Calculated properties

| Compound | Space group | System | Functional | Result |
|---|---|---|---|---|
| orthorhombic Cu₂BaSiS₄ | I222, #23 | CB electrons | r²SCAN with spin–orbit coupling | Seebeck coefficient at 300 K and a carrier concentration of 1e+18 cm⁻³ -397 uV/K; Seebeck coefficient at 300 K and a carrier concentration of 1e+19 cm⁻³ -207 uV/K; Seebeck coefficient at 300 K and a carrier concentration of 1e+20 cm⁻³ -70 uV/K; Seebeck coefficient at 300 K and a carrier concentration of 1e+21 cm⁻³ -31 uV/K |
| GaVO4 | C2/m | electrons | HSE06 with spin–orbit coupling | Seebeck coefficient at 300 K and a carrier concentration of 1e+18 cm⁻³ -790 uV/K; Seebeck coefficient at 300 K and a carrier concentration of 1e+19 cm⁻³ -592 uV/K; Seebeck coefficient at 300 K and a carrier concentration of 1e+20 cm⁻³ -394 uV/K; Seebeck coefficient at 300 K and a carrier concentration of 1e+21 cm⁻³ -199 uV/K |
| MgHgSe2 | P3m1 | electrons | HSE06 with spin–orbit coupling | Seebeck coefficient at 300 K and a carrier concentration of 1e+18 cm⁻³ -211 uV/K; Seebeck coefficient at 300 K and a carrier concentration of 1e+19 cm⁻³ -71 uV/K |
| trigonal Nb₂MgBa₃O₉ | P3̄m1, #164 | hole-type charge carriers | HSE06 with spin–orbit coupling | Seebeck coefficient at 300 K and a carrier concentration of 1e+18 cm⁻³ 738 uV/K; Seebeck coefficient at 300 K and a carrier concentration of 1e+19 cm⁻³ 540 uV/K; Seebeck coefficient at 300 K and a carrier concentration of 1e+20 cm⁻³ 344 uV/K; Seebeck coefficient at 300 K and a carrier concentration of 1e+21 cm⁻³ 159 uV/K |
| triclinic TiHf₃Sr₄O₁₂ | P1̄, #2 | CB electrons | r²SCAN with spin–orbit coupling | Seebeck coefficient at 300 K and a carrier concentration of 1e+18 cm⁻³ -547 uV/K; Seebeck coefficient at 300 K and a carrier concentration of 1e+19 cm⁻³ -349 uV/K; Seebeck coefficient at 300 K and a carrier concentration of 1e+20 cm⁻³ -153 uV/K; Seebeck coefficient at 300 K and a carrier concentration of 1e+21 cm⁻³ -22 uV/K |
| orthorhombic Cs₂P₃ | Fmmm, #69 | hole-type charge carriers | HSE06 with spin–orbit coupling | Seebeck coefficient at 300 K and a carrier concentration of 1e+18 cm⁻³ 483 uV/K; Seebeck coefficient at 300 K and a carrier concentration of 1e+19 cm⁻³ 288 uV/K; Seebeck coefficient at 300 K and a carrier concentration of 1e+20 cm⁻³ 118 uV/K; Seebeck coefficient at 300 K and a carrier concentration of 1e+21 cm⁻³ 44 uV/K |
| rhombohedral AuBiSeS | R3m, #160 | hole-type charge carriers | HSE06 with spin–orbit coupling | Seebeck coefficient at 300 K and a carrier concentration of 1e+18 cm⁻³ 640 uV/K; Seebeck coefficient at 300 K and a carrier concentration of 1e+19 cm⁻³ 443 uV/K; Seebeck coefficient at 300 K and a carrier concentration of 1e+20 cm⁻³ 253 uV/K; Seebeck coefficient at 300 K and a carrier concentration of 1e+21 cm⁻³ 99 uV/K |
| cubic NiP2 | Pa-3 | holes | HSE06 with spin–orbit coupling | Seebeck coefficient at 300 K and a carrier concentration of 1e+18 cm⁻³ 109 uV/K; Seebeck coefficient at 300 K and a carrier concentration of 1e+19 cm⁻³ 117 uV/K; Seebeck coefficient at 300 K and a carrier concentration of 1e+20 cm⁻³ 119 uV/K; Seebeck coefficient at 300 K and a carrier concentration of 1e+21 cm⁻³ 50 uV/K |